First-principles data

At the DFT-r2SCAN level, hexagonal LaZr3N5 (space group P-6m2, hexagonal) shows a total spin moment of 0.00 μB/formula unit.
According to WC, cubic CrAu3 (space group Pm-3m, cubic) has a total spin moment of 4.49 μB/formula unit.
According to r2SCAN+rVV10, CsLaTe2Cl (space group P-3m1) has a total spin moment of 0.00 μB/formula unit.
According to rMGGAC, trigonal Fe2Al (space group P-3m1, trigonal) has a total spin moment of 4.96 μB/formula unit.
According to HSE12s, Nb2CoAl4 (space group Cm) (remark: another spin order may be lower) has a total spin moment of 1.86 μB/formula unit.
According to DFT-HSE06, triclinic Li4As2O7 (lithium diarsenate) (space group P-1, triclinic) has a total spin moment of 0.00 μB/formula unit.
According to r2SCAN+rVV10, rhombohedral LaIr4Sn3As9 (space group R3, rhombohedral) has a total spin moment of 0.00 μB/formula unit.
At the DFT-r2SCAN level, GdNi3B (space group Pm-3m) shows a total spin moment of 8.24 μB/formula unit.